First-principles data

Within r2SCAN+rVV10, rhombohedral NiS (02-21) with a B2 PrHg (110) overlayer is found to have a work of separation of 2.52 J/m², a shortest distance across of 2.60 Å and a contact potential of -2.02 eV. Within r2SCAN+rVV10, Fm-3m Cs2TeCl6(110) on P-4m2 InGaAs2(100) [zincblende (110)] is found to have a work of separation of 0.55 J/m², a shortest distance across of 2.26 Å and an interface dipole of -0.82 eV. Within r2SCAN+rVV10, cubic GaSb (110) with a SiC (110) (F-43m) overlayer is found to have a work of separation of 1.89 J/m², a shortest distance across of 2.03 Å and an interface dipole of 0.74 eV. hexagonal Sr (0001) with a hexagonal Hf (0001) overlayer was studied in r2SCAN+rVV10, where its work of separation equals 1.81 J/m², its shortest distance across equals 3.30 Å and its contact potential equals 1.73 eV. Within r2SCAN+rVV10, Al(111) on NiGe(210) (MnP structure) (remark: this method failed its lab check) is found to have a work of separation of 2.11 J/m², a work of adhesion (at most twice the metal's surface energy) of 2.06 J/m² and a contact angle of 0 degrees. Within r2SCAN+rVV10, P42/nmc ZrO2(100) on P-4m2 InGaSb2(100) [zincblende (110)] is found to have a work of separation of 0.89 J/m², a shortest distance across of 1.83 Å and an interface dipole of -1.43 eV. Within r2SCAN+rVV10, cubic GaSb (111)A with a hexagonal BN (0001) overlayer, fit 2 is found to have a work of separation of 0.348 J/m², a shortest distance across of 3.40 Å and an interface dipole of -0.476 eV. rhombohedral Al2O3 (0001) with a hexagonal CdSe (10-10) overlayer was studied in r2SCAN+rVV10, where its work of separation equals 0.925 J/m², its shortest distance across equals 2.31 Å and its interface dipole equals 1.80 eV. Within r2SCAN+rVV10, β-BaO2H2 (001) with a hexagonal YSF (0001) overlayer is found to have a work of separation of 1.22 J/m², a shortest distance across of 1.93 Å and an interface dipole of 2.66 eV. Within r2SCAN+rVV10, cubic TiN (100) with a cubic ZrRu (100) overlayer is found to have a work of separation of 2.94 J/m², a shortest distance across of 2.14 Å and a contact potential of 1.31 eV. Cmc21 Al4CO4(110) on Pnma YAlO3(110) was studied in r2SCAN+rVV10, where its work of separation equals 2.17 J/m², its shortest distance across equals 1.76 Å and its interface dipole equals 0.30 eV. Within r2SCAN+rVV10, orthorhombic CaCl2 (010) with a cubic NaF (100) overlayer, fit 2 is found to have a work of separation of 0.322 J/m², a shortest distance across of 2.27 Å and an interface dipole of -2.52 eV. Within r2SCAN+rVV10, Pb(111) on PtSi(011) (MnP structure) is found to have a work of separation of 1.32 J/m², a work of adhesion (at most twice the metal's surface energy) of 0.93 J/m², a contact angle of 0 degrees and a spacing of 2.14 Å. trigonal Ag2BaS2 (10-11) with an orthorhombic RuSb2 (010) overlayer was studied in r2SCAN+rVV10, where its work of separation equals 0.450 J/m², its shortest distance across equals 2.48 Å and its interface dipole equals 0.949 eV. cubic Nb3Al2C (100) with an orthorhombic BaPd (010) overlayer was studied in r2SCAN+rVV10, where its work of separation equals 1.78 J/m², its shortest distance across equals 2.13 Å and its contact potential equals -1.84 eV. cubic GaAs (110) with a ReO3-type ScF3 (110) overlayer was studied in r2SCAN+rVV10, where its work of separation equals 0.897 J/m², its shortest distance across equals 1.98 Å and its interface dipole equals 1.29 eV. Within r2SCAN+rVV10, rhombohedral NiBr2 (0001) with a rhombohedral AgInO2 (11-20) overlayer is found to have a work of separation of 0.35 J/m², a shortest distance across of 3.14 Å and an interface dipole of 0.05 eV. Within r2SCAN+rVV10, cubic VH2 (110) with a bct In (101) overlayer, fit 3 is found to have a work of separation of 1.55 J/m², a shortest distance across of 2.25 Å and a contact potential of 0.0765 eV. cubic Cu3NbS4 (100) with a SiO2 (001) (P43212) overlayer was studied in r2SCAN+rVV10, where its work of separation equals 0.888 J/m² and its shortest distance across equals 1.80 Å. Within r2SCAN+rVV10, InSe (0001) (P-6m2) with a TaN (10-10) (P-6m2) overlayer (remark: this method failed a lab check: work of separation) is found to have a work of separation of 0.32 J/m². Within r2SCAN+rVV10, cubic SrTiO3 (100) with a half-Heusler TaRuSb (100) overlayer is found to have a work of separation of 1.68 J/m², a shortest distance across of 1.91 Å and an interface dipole of 0.22 eV. orthorhombic ThS2 (100) with a rhombohedral Ni3S2 (10-11) overlayer was studied in r2SCAN+rVV10 (remark: this method failed a lab check: work of separation), where its work of separation equals 1.01 J/m². Within r2SCAN+rVV10, cubic TiC (100) with a body-centered cubic W (100) overlayer, fit 2 is found to have a work of separation of 5.98 J/m², a shortest distance across of 2.06 Å and a contact potential of -0.270 eV. Within r2SCAN+rVV10, monoclinic Ga2O3 (100) with an orthorhombic NdRhO3 (011) overlayer is found to have a work of separation of 1.32 J/m², a shortest distance across of 1.90 Å and an interface dipole of -0.985 eV. cubic Rb2Te (111) with a rhombohedral Bi2Te3 (0001) overlayer was studied in r2SCAN+rVV10, where its work of separation equals 0.21 J/m² and its shortest distance across equals 3.57 Å. spinel ZnCr2O4 (110) with a cubic TmAu (110) overlayer was studied in r2SCAN+rVV10 (remark: this method failed a lab check: work of separation), where its work of separation equals 3.25 J/m². Within r2SCAN+rVV10, TiN (001) on top of MoN (10−11) is found to have a work of separation of 2.69 J/m², a work of adhesion (at most twice the metal's surface energy) of 2.69 J/m², a contact angle of 59 degrees and a spacing of 1.90 Å. Pm-3m LuPd(100) on Cm AlGa3N4(010) [wurtzite (11-20)] was studied in r2SCAN+rVV10 (remark: this method failed a lab check: work of separation), where its work of separation equals 2.96 J/m². Within r2SCAN+rVV10, cubic GaAs (111)A with an orthorhombic SnS (100) overlayer, fit 3 is found to have a work of separation of 0.506 J/m², a shortest distance across of 2.45 Å and an interface dipole of 0.0174 eV. orthorhombic LaInO3 (110) with a bct In (101) overlayer was studied in r2SCAN+rVV10 (remark: this method failed a lab check: work of separation), where its work of separation equals 1.01 J/m². P63/mcm Nb5N6(0001) on Pnnm NiSb2(101) was studied in r2SCAN+rVV10, where its work of separation equals 1.88 J/m², its shortest distance across equals 2.55 Å and its contact potential equals -1.26 eV. Within r2SCAN+rVV10, stannite-type Cu2CdGeTe4 (001) with a cubic KCl (100) overlayer is found to have a work of separation of 0.287 J/m², a shortest distance across of 2.41 Å and an interface dipole of -0.997 eV.